Simulation summary

Crystal & Space group & Case & Functional & Remark & Result \\
\hline
zinc-blende AlAs & - & silicon–vacancy complex ($\mathrm{Si_{Al}}$–$\mathrm{V_{Al}}$) & r2SCAN & Si_Al–v_Al can rearrange into a lower defect & donor level (+/0) above E$_v$ 0.13 eV; acceptor ionization energy (0/-) 0.61 eV; double acceptor level (-/2-) above E$_v$ 0.93 eV \\
Mo$_8$SnCa$_7$O$_{32}$ & I$\bar{4}$ & - & r2SCANh & - & volumetric mass density 4.45 g/cm³; energy relative to the most stable decomposition products 23 meV/atom \\
Hf$_3$SiC$_2$ & P6$_3$/mmc & - & r2SCAN & - & Im ε$_{inter}$ at ħω = 0.5 eV 19; Im ε$_{inter}$ at ħω = 0.75 eV 15; Im ε$_{inter}$ at ħω = 1 eV 15; Im ε$_{inter}$ at ħω = 1.25 eV 19; Im ε$_{inter}$ at ħω = 1.5 eV 21; Im ε$_{inter}$ at ħω = 2 eV 20 \\
β-Li2TiO3 & C2/c & - & r2SCAN & - & root-mean-square displacement of oxygen atoms along a at 298 K 0.072 angstrom; u$_{rms}$(O) along b at 298 K 0.072 angstrom; rms thermal displacement of O atoms parallel to c at 298 K 0.071 angstrom \\